Simulation summary

- KZnB3O6 (P-1), mobile electrons: r2SCAN+SOC Seebeck coefficient at 900 K and a carrier concentration of 1e+18 cm⁻³ -570 uV/K, Seebeck coefficient at 900 K and a carrier concentration of 1e+19 cm⁻³ -372 uV/K, Seebeck coefficient at 900 K and a carrier concentration of 1e+20 cm⁻³ -185 uV/K
- Ba2Ni2Sn3Sb (Pmma): r²SCAN modulus of rigidity 30 GPa, tensile modulus 76 GPa
- CsTmS2 (R-3m), Cl on the S site (ClS): HSE (remark: 4f levels left out) donor level (0/+) above Ev 2.95 eV, donor level (0/+) below Ec 0.05 eV
- SrNiCuSi (P-3m1): r²SCAN volume-normalised absorption cross-section of a small spherical particle in water over 400–700 nm 28 μm²/μm³, volume-normalised absorption cross-section of a small spherical particle in water over 700–1350 nm 5.8 μm²/μm³
- SrCaMgBi2 (Cmc21), temp. 300 K: r2SCAN+rVV10 50% quantile of the κL-weighted phonon frequency distribution 31 cm^-1, 90% quantile of the κL-weighted phonon frequency distribution 82 cm^-1
- AcCoSn2 (Cmcm): r²SCAN occupation n_6d per Ac atom 2.3, band center ε_6d − EF of occupied Ac states -2.66 eV, occupation n_5f per Ac atom 0.4, band center ε_5f − EF of occupied Ac states -3.00 eV, occupation n_3d per Co atom 7.9, band center ε_3d − EF of occupied Co states -1.84 eV
- RbKAu2SeS (Amm2): GGA-PBEsol lowest q = 0 optical phonon frequency ν_opt (minus sign if imaginary) 23.16 cm^-1, average ε∞ 4.855, orientationally averaged refractive index in the long-wavelength limit 2.204
- C15 PrOs2: r²SCAN smallest osmium–osmium separation d_min 2.72 Å, minimum praseodymium–osmium bond distance d_min 3.19 Å